Calculated properties

## melt-quenched amorphous Sb21Te79
r2SCAN with HSE06's shift results
remark: a learned potential made the glass
real part of the refractive index at 1550 nm: 5.219

## melt-quenched amorphous Ge20Sb5S46Te29
r2SCAN with HSE06's shift results
remark: a learned potential made the glass
real part of the refractive index at 1550 nm: 2.829